Ti4N5(0 0 1) surface in No. 87 was studied in r2SCAN, where its r2SCAN E_ads(H2, molecular) equals -0.09 eV.
Within r2SCAN, LaThPbAs(0 0 1) surface in No. 129 is found to have a r2SCAN E_ads(H2, molecular) of -0.19 eV.